First-principles data

## HfMoSi (Pnma, orthorhombic)
PET-OMAD-S (machine-learned potential) results
unit-cell volume (Z = 4): 194.3 Å³

## BaSrAu4 (P6/mmm)
r2SCAN meta-GGA results
unit-cell volume (6 atoms): 161.4 Å³

## B2PAs (I-42d, tetragonal)
PET-OMAD-S (machine-learned potential) results
unit-cell volume (Z = 4): 200.7 Å³
volume per atom: 12.54 Å³

## Cu2GeS3 (Imm2, orthorhombic)
optPBE-vdW results
unit-cell volume: 231.2 Å³
number of formula units Z: 2

## MoSi2N4 (P63/mmc)
r²SCAN+rVV10 results
unit-cell volume: 142.5 Å³
number of atoms in the cell: 14
volume per atom: 10.18 Å³

## tetragonal Mo2B
HSE06 hybrid DFT results
unit-cell volume: 143.7 Å³
number of atoms in the cell: 12
volume per atom: 11.97 Å³

## KTiS2 (R-3m, rhombohedral)
DFT (PBE) results
unit-cell volume (hexagonal axes): 253.7 Å³
number of atoms in the cell: 12

## WNiPt (Pnma, orthorhombic)
r2SCAN meta-GGA results
unit-cell volume: 164.9 Å³
number of formula units Z: 4